{"formula": "HgCd2Te3", "sg": "No. 9", "xc": "Boltzmann equation in r²SCAN+rVV10", "ratio of κL in the most conductive direction to that in the least conductive at 300 K (Boltzmann transport, r²SCAN)": 1.18, "r2SCAN BTE phonon thermal conductivity κph in the direction of poorest heat conduction at 300 K [W m-1 K-1]": 0.80, "average frequency-normalised phonon linewidth at 300 K (Boltzmann transport, r2SCAN) [%]": 5.06, "BTE-calculated mean phonon thermal conductivity κph at 300 K using the r²SCAN functional [W m-1 K-1]": 0.87}
{"formula": "Sc4In2O", "sg": "No. 139", "xc": "Boltzmann equation in r²SCAN", "remark": "without scattering by electrons; metallic, and in good metals electrons carry most of the heat; the lattice part leaves out scattering by electrons, so may be too high", "ratio of κL in the most conductive direction to that in the least conductive at 300 K (Boltzmann transport, r²SCAN)": 4.25, "r2SCAN BTE phonon thermal conductivity κph in the direction of poorest heat conduction at 300 K [W m-1 K-1]": 1.99, "κl,avg at T = 300 K (r²SCAN) [W m-1 K-1]": 6.31}